First-principles data

Ca2Mg12Al7 in P-3 | r2SCAN | ħω_p 4.93 eV | rms band velocity at the Fermi level 7.41 ×10⁵ m/s | product of electrical resistivity ρ and carrier mean free path λ 16.6 ×10⁻¹⁶ Ω m² | minimum plasma frequency 4.34 eV | largest principal plasma frequency 5.93 eV | product of resistivity and electron mean free path along the most favourable axis 12.1 ×10⁻¹⁶ Ω m²
Cu7Ni2Te12 in P-31m | r²SCAN+rVV10 | incompressibility 69 GPa
ZnAlBSe4 in I-4 | r²SCAN+D4 | mean clamped-ion dielectric constant 6.101 | zero-frequency electronic refractive index (directional average) 2.470 | optical birefringence (extraordinary minus ordinary) 0.018
zirconium molybdate in C2/m, Zr-on-Mo antisite (Zr_Mo) | r²SCAN+rVV10 with HSE06 band edges | number of unpaired spins in charge state +4 2 | number of unpaired spins in charge state +3 1 | number of unpaired spins in charge state +2 0.00 | number of unpaired spins in charge state +1 1 | number of unpaired spins in charge state -2 0.00
Ta5W4 in I4/mmm, spin-orbit: if heavy | Eliashberg theory (on r²SCAN's linear response, with PBEsol's spin-orbit correction) | T_c from the isotropic Eliashberg equations using r2SCAN with any SOC correction applied 0.9 K | anisotropic Eliashberg T_c (r2SCAN, with any spin-orbit correction) 1.1 K | electron-phonon coupling parameter λ_el-ph 0.493 | Allen–Dynes logarithmic average frequency 14.4 meV | γ (r2SCAN, with SOC correction if any) 27.42 mJ/(mol K²) | clean-limit λ_L (r2SCAN, SOC-corrected where applicable) 36 nm
YSi(111) covered by Al3Sc(111) | r²SCAN+rVV10 | ideal work of separation 2.08 J m-2 | metal–substrate work of adhesion W_a (not exceeding 2σ_metal) 2.08 J m-2 | contact angle 67 deg | interfacial spacing d 2.13 Å
Hg3Te2I2 in I2_13 | PBEsol | mean clamped-ion dielectric constant 8.145 | zero-frequency electronic refractive index (directional average) 2.854 | optical birefringence (extraordinary minus ordinary) 0.000
Fm-3m HoAs(100) on P-3m1 Ba5Ta4O15(0001) | r²SCAN+rVV10 | shortest distance across the interface 2.43 Å | interface dipole potential step ΔV 2.09 eV
Sc4O in Cmce | r2SCAN | % change in a per 1% change in cell volume 0.31 | per cent change in b-axis length for a unit-cell volume change of 1 per cent 0.36 | linear strain along c (%) per 1% increase in volume 0.33
Zr2RuN3 in P-3m1 | r2SCAN | mean atomic volume 11.1 Å^3/atom
Ca2Ga6Al in P-3m1 | r2SCAN | incompressibility 61 GPa
epsilon-Ag3Sn in Pmmn | r2SCAN | compliance coefficient S11 (0 K) 13.9 1/TPa | compliance coefficient S22 (0 K) 16.6 1/TPa | compliance coefficient S33 (0 K) 16.4 1/TPa | compliance coefficient S12 (0 K) -5.29 1/TPa | compliance coefficient S13 (0 K) -5.31 1/TPa | compliance coefficient S23 (0 K) -7.09 1/TPa